Calculations on hexagonal ScTiN (P$\bar{6}$m2) (pressurized to 10 GPa) with r2SCAN yield an a-axis length of 3.007 Å, a unit-cell parameter c of 10.03 Å, a density of 4.519 g cm⁻³, a ⟨d$_{NN}$⟩ of 2.277 Å and a d$_{avg}$ (Ti site to first-shell neighbours) of 2.738 Å. Calculations on β′-TaRu(101) on cubic ScAl$_{3}$(100) with r²SCAN+rVV10 yield a separation work of 3.71 J/m^2, a minimum atom–atom distance between film and substrate of 2.48 Å and a work function of TaRu minus that of ScAl$_{3}$ of 0.23 eV.